DFT results

According to r2SCAN meta-GGA, trigonal Ag₂F₉Fr₃ [#164] has a computed smallest direct band-gap energy E_g,dir of 1.39 eV and a computed electronic band gap E_g with SOC included of 1.32 eV.